Computed values

## Mn2UO6 [C2/m]
r2SCAN+U results
unit cell volume (18 atoms): 209.9 Å³
volume per atom: 11.66 Å³

## TaNb2Cd2 [I4/mmm]
PBEsol results
unit cell volume (10 atoms): 187.2 Å³